Computed values

Formula  Space group  Theory  Result
Cu6BaGe2S8  Pbcm  r²SCAN  average Bader volume of Ba 25.4 Å3; average Bader volume of Cu 13.9 Å3; average Bader volume of Ge 12.9 Å3; average Bader volume of S 23.2 Å3
ScLiCs2Cl6  Fm-3m  HSE06  computed bandgap energy 5.44 eV